Calculations on NiO2Pt (R-3m) with r²SCAN yield a bulk modulus B_0 of 225 GPa.
With r2SCAN+rVV10, we obtain for the (102) surface plane of Ac2O2Te (I4/mmm) a surface energy of 0.91 J m-2.